DFT results

Sc4AsSe4 in I4/m by DFT-r2SCAN => bulk modulus 67 GPa
AgSr2O2I in R-3m by SevenNet-l3i5 (machine-learned potential) => bulk modulus 47 GPa
Pt3NiSr2Si4 in P-4m2 by DFT-r2SCAN => bulk modulus 119 GPa
Al4GaAs5 in I-4 by DFT-PBEsol => bulk modulus 72 GPa
Ti2Ga2Al in P4/m by DFT-r2SCAN => bulk modulus 120 GPa
CaFeCoP2 in I-4m2 by MACE-MPA-0 (machine-learned potential) => bulk modulus 47 GPa
HfZr3N4 in Pmmm by PET-MAD-S 1.6 (machine-learned potential) => bulk modulus 211 GPa
Al2La2Ge in Cmcm by DFT-r2SCAN => bulk modulus 67 GPa
BeZn2S3 in R3m by PET-OMat-S+D3(BJ) (machine-learned potential) => bulk modulus 81 GPa
La2BiSe in R-3m by r2SCAN+rVV10 => bulk modulus 63 GPa
Bi2Y4TeSe in P2/m by r2SCAN+rVV10 => bulk modulus 67 GPa
Ag3SeO4F in P-43m by DFT-r2SCAN => bulk modulus 71 GPa
Ho2RhSi3 in P63/mmc by DFT-r2SCAN => bulk modulus 116 GPa
GaPd2Ca2 in Immm by DFT-r2SCAN => bulk modulus 68 GPa
AlGa2N2P in Imm2 by GAM => bulk modulus 118 GPa
LaNiPdSi2 in I-4m2 by DFT-r2SCAN => bulk modulus 127 GPa